At the PBEsol level, ZrPdTe2S2 (P2/m) shows a cell volume of 132.3 Å³ and a number of formula units Z of 1. According to PBEsol, Sn8Si7C (R3m) has a cell volume (hexagonal axes, Z = 3) of 1224 Å³. According to PBEsol+D3(BJ)-ATM, Ti2C (dititanium carbide) (P-3m1) has a cell volume of 37.56 Å³, a number of formula units Z of 1 and a volume per atom of 12.52 Å³. According to rVV10, InAlSe3 (R3m) has a cell volume (hexagonal axes) of 397.9 Å³, a number of formula units Z of 3 and a volume per atom of 26.53 Å³. According to r²SCAN+rVV10, Rb3TiSe3 (C2/m) has a cell volume of 958.2 Å³ and a number of atoms in the cell of 28. According to HSE06, PtAl4Si (P4/mmm) has a cell volume of 104.3 Å³ and a number of atoms in the cell of 6. According to r²SCAN+rVV10, K2ZnSiSe4 (Fddd) has a cell volume of 1800 Å³ and a number of atoms in the cell of 64. At the r2SCAN level, L12 MnNi3 (Pm-3m) shows a cell volume (4 atoms) of 44.68 Å³. At the r²SCAN+rVV10 level, CdSe (cadmium(II) selenide) (P63/mmc) shows a cell volume of 109.1 Å³, a number of atoms in the cell of 4 and a volume per atom of 27.27 Å³. According to PBEsol, Bi4P4TeS3 (Pm) has a cell volume of 277.3 Å³, a number of formula units Z of 1 and a volume per atom of 23.11 Å³. At the r²SCAN+rVV10 level, Te2O4I (P-1) shows a cell volume (14 atoms) of 318.8 Å³. According to r2SCAN, VZrTi2N4 (P4/mmm) has a cell volume of 80.71 Å³ and a number of atoms in the cell of 8. According to r²SCAN+U, LiFeSiO4 (Pc) has a cell volume of 166.0 Å³ and a number of atoms in the cell of 14. At the r2SCAN level, MnPtCd (Imm2) shows a cell volume of 99.48 Å³ and a number of formula units Z of 2. According to PBEsol, Fe2Co4InSi (R-3m) has a cell volume (hexagonal axes, Z = 3) of 281.4 Å³ and a volume per atom of 11.72 Å³. According to r²SCAN+rVV10, C7H7NO2 (P21) has a cell volume (Z = 2) of 296.5 Å³. At the SevenNet-0 (machine-learned potential) level, Li7TiO6 (R3) shows a cell volume (hexagonal axes) of 392.0 Å³ and a number of formula units Z of 3. According to r2SCAN, CrAu3 (Pm-3m) has a cell volume (Z = 1) of 68.40 Å³ and a volume per atom of 17.10 Å³. According to r2SCAN, Hf3Cu4Si2 (P-62m) has a cell volume of 134.5 Å³ and a number of formula units Z of 1. At the HSE06 level, RbCsZn2AsP (C2/m) shows a cell volume of 692.8 Å³ and a number of atoms in the cell of 24. At the r2SCAN level, NiPtAl (P-62m) shows a cell volume of 116.8 Å³, a number of atoms in the cell of 9 and a volume per atom of 12.98 Å³. According to r2SCAN, Au2AgGa (P-4m2) has a cell volume (Z = 18) of 1286 Å³. At the HSE06+D3 level, AlB2-type ZrB2 (P6/mmm) shows a cell volume (Z = 1) of 29.49 Å³. At the WC level, Cu2InGaSe4 (I-4) shows a cell volume of 383.0 Å³ and a number of formula units Z of 2.